First-principles data

formula; space group; system; functional; lowest HSE06 optical phonon frequency at Γ (negative if imaginary) [cm^-1]; maximum HSE06 phonon frequency at Γ (no NAC) [cm^-1]; lowest phonon frequency at cell-doubling wavevectors (HSE06, negative if imaginary) [cm^-1]; HSE06 imaginary soft-mode frequency (most negative value, 0 if none) [cm^-1]; HSE06 maximum phonon frequency ω_max [cm^-1]; HSE06 mean phonon frequency ⟨ω⟩ [cm^-1]
LiScS2; R-3m; element: Li; harmonic phonons in HSE06 (as a correction to r²SCAN's); 177; 379; 59; 0; 406; 226